DFT results

Calculations on Al₂HgO₄ [P-42m] with MS-PBEl yield a cell volume of 96.96 Å³ and a number of formula units Z of 1. With Stillinger-Weber (force field), we obtain for HgCd₂Se₃ [P3m1] a volume of the conventional unit cell of 334.0 Å³ and a number of formula units Z of 2. Calculations on Zn₈RuGe₇As₁₂P₄ [P1] with DFT (r2SCAN) yield a conventional cell volume of 694.1 Å³ and a number of atoms in the cell of 32. With DFT (PBEsol), we obtain for SnRh₂Ti₂Sb [I-42d] a unit cell volume of 450.5 Å³ and a number of formula units Z of 4. Calculations on ZrSc₂C₂ [R-3m] with r2SCAN+rVV10 yield a volume of the unit cell (hexagonal axes) of 243.0 Å³ and a number of formula units Z of 3. With DFT (r2SCAN), we obtain for TlSe [Pm-3m] a unit cell volume (Z = 1) of 51.54 Å³ and a volume per atom of 25.77 Å³. Calculations on TaHfN₂ [P-6m2] with DFT (PBEsol) yield a unit cell volume of 43.40 Å³ and a number of formula units Z of 1. Calculations on SrGa2P2 [R-3m] with hybrid DFT (HSE06) yield a volume of the conventional unit cell (hexagonal axes, Z = 3) of 336.9 Å³.